Computed values

amorphous Hf0.9Lu0.1OxNy (N/(N+O) = 0.5) / r2SCAN+rVV10 (remark: a learned potential made the glass) / vibrational entropy at 300 K: 2.56 k_B per atom / zero-point energy: 66.3 meV/atom
amorphous Fe60B25Nb15 / r²SCAN (remark: a learned potential made the glass) / vibrational entropy at 300 K: 2.90 k_B per atom / zero-point energy: 52.2 meV/atom
amorphous Ge44Se24Te32 / r2SCAN+rVV10 (remark: a learned potential made the glass) / vibrational entropy at 300 K: 5.26 k_B per atom / zero-point energy: 23.1 meV/atom
amorphous Si83H10N7 at 2.344 g/cm³ / r2SCAN+rVV10 (remark: a learned potential made the glass) / vibrational entropy at 300 K: 2.18 k_B per atom / zero-point energy: 78.6 meV/atom
amorphous B22Fe70Nb8 / r²SCAN (remark: a learned potential made the glass) / vibrational entropy at 300 K: 2.98 k_B per atom / zero-point energy: 49.6 meV/atom
amorphous Hf0.83Si0.17O2 / r2SCAN+rVV10 (remark: a learned potential made the glass) / vibrational entropy at 300 K: 2.32 k_B per atom / zero-point energy: 73.7 meV/atom
amorphous P14Se86 / r2SCAN+rVV10 (remark: a learned potential made the glass) / vibrational entropy at 300 K: 5.03 k_B per atom / zero-point energy: 28.5 meV/atom
amorphous Nb0.78Ga0.15Si0.07O2.315 / r2SCAN+rVV10 (remark: a learned potential made the glass) / vibrational entropy at 300 K: 2.32 k_B per atom / zero-point energy: 73.7 meV/atom
amorphous Hf0.76Al0.14Si0.05Zr0.05OxNy (N/(N+O) = 0.33) / r2SCAN+rVV10 (remark: a learned potential made the glass) / vibrational entropy at 300 K: 2.31 k_B per atom / zero-point energy: 72.3 meV/atom
amorphous Fe88B12 / r²SCAN (remark: a learned potential made the glass) / vibrational entropy at 300 K: 3.22 k_B per atom / zero-point energy: 43.7 meV/atom
amorphous Al0.75La0.18Hf0.07O1.535 / r2SCAN+rVV10 (remark: a learned potential made the glass) / vibrational entropy at 300 K: 1.92 k_B per atom / zero-point energy: 82.1 meV/atom
amorphous Al0.8Hf0.2OxNy (N/(N+O) = 0.5) / r2SCAN+rVV10 (remark: a learned potential made the glass) / vibrational entropy at 300 K: 1.72 k_B per atom / zero-point energy: 87.3 meV/atom